DFT results

crystal & symmetry & functional & unit cell volume [Å³] & number of formula units Z \\
\hline
Zr$_{3}$IrPt$_{2}$Ga$_{3}$ & P$\bar{6}$2m, hexagonal & r2SCAN meta-GGA & 157.2 & 1 \\